Computed values

Task: estimate the PBEsol, harmonic result for rhombohedral Ca<sub>3</sub>Y<sub>5</sub>As<sub>4</sub> (R-3m, No. 166) (element: Ca).
Answer: ω<sub>upper</sub>/ω<sub>lower</sub> for the first phonon band gap (PBEsol, 1 if none) 1, E<sub>ZPE</sub> from PBEsol phonons 26.2 meV per atom, harmonic lattice entropy at 298 K from PBEsol phonons 443 J/(mol K), average Ca vibrational frequency (PBEsol) 106 cm^-1 and PBEsol average force constant of calcium 28 N/m